Zr$_3$Si$_3$N$_8$ [#146]; DFT-PBEsol; unit-cell volume (hexagonal axes) 489.0 Å³; number of atoms in the cell 42
CoNi$_2$Zn [#139]; DFT-PBEsol; unit-cell volume 87.29 Å³; number of formula units Z 2; volume per atom 10.91 Å³
RbTaO3 [Pm-3m]; DFT (LDA); unit-cell volume 63.54 Å³; number of formula units Z 1
Fe$_3$NiRhIr$_3$ [#160]; DFT-r2SCAN; unit-cell volume (hexagonal axes, Z = 3) 314.4 Å³; volume per atom 13.10 Å³
MgGa$_2$O$_2$ [#8]; DFT-r2SCAN; unit-cell volume (160 atoms) 1990 Å³; volume per atom 12.44 Å³
SnGeSc4Te8 [C222]; optB88-vdW; unit-cell volume 861.1 Å³; number of formula units Z 2
CrNiSe2 [P-31m]; DFT (LDA) (remark: not the ground state); unit-cell volume 180.2 Å³; number of atoms in the cell 12
Cs$_4$Co$_2$SeS$_3$F$_2$ [#8]; DFT-PBEsol; unit-cell volume (Z = 2) 520.5 Å³